We ran PET-MAD-S 1.6 (machine-learned potential) on Na2CuSbS4 [I-42m] and found that its volume of the unit cell is 390.4 Å³ and its number of formula units Z is 2.
We ran MACE-MPA-0 (machine-learned potential) on Cs2Ge2Br3I3 [Pmmm] and found that its unit-cell volume (10 atoms) is 399.2 Å³.
We ran MACE-MPA-0 (machine-learned potential) on PbSnS2 [Pmm2] and found that its unit cell volume is 106.3 Å³, its number of atoms in the cell is 4 and its volume per atom is 26.56 Å³.
When SrGdBi3 [Pnna] is calculated with PBE+U, the cell volume (Z = 4) is 675.6 Å³.
When h-BN [P63/mmc] is calculated with rev-vdW-DF2, the volume of the conventional unit cell is 35.72 Å³ and the number of atoms in the cell is 4.
We ran DFT-HSE06 on V2O5 [Pmmn] and found that its cell volume V (14 atoms) is 193.5 Å³.
When Ag3NbSeTe3 [R3m] is calculated with DFT-PBEsol, the cell volume V (hexagonal axes, Z = 3) is 727.1 Å³ and the volume per atom is 30.29 Å³.
When MgCdAgInS4 [Cm] is calculated with PET-MAD-S 1.6 (machine-learned potential), the unit cell volume (16 atoms) is 388.4 Å³ and the volume per atom is 24.27 Å³.
We ran PET-MAD-S 1.6+D3(BJ) (machine-learned potential) on BiInSe2Te [R3m] and found that its conventional cell volume (hexagonal axes, 15 atoms) is 432.9 Å³ and its volume per atom is 28.86 Å³.
When Ba2ErNi3O8 [P4/mmm] is calculated with PBE+U, the cell volume (14 atoms) is 177.5 Å³.
When Pt4Zn3Ge4 [R-3m] is calculated with DFT-r2SCAN, the conventional cell volume (hexagonal axes, 33 atoms) is 561.0 Å³.
When YCuO3 [Pnma] is calculated with r²SCAN+U, the cell volume V (Z = 4) is 215.8 Å³ and the volume per atom is 10.79 Å³.
We ran B3PW91 on Rb3TeF [Pm-3m] and found that its unit cell volume is 174.1 Å³, its number of formula units Z is 1 and its volume per atom is 34.82 Å³.
When AlB2-type HfB2 is calculated with HSE06+D3, the conventional cell volume is 28.71 Å³ and the number of formula units Z is 1.
We ran DFT-r2SCAN on Cr7Ge [P4/mmm] and found that its unit cell volume (Z = 1) is 104.7 Å³.
We ran DFT-r2SCAN on SrAlPdGe2 [I-4m2] and found that its cell volume is 198.8 Å³, its number of atoms in the cell is 10 and its volume per atom is 19.88 Å³.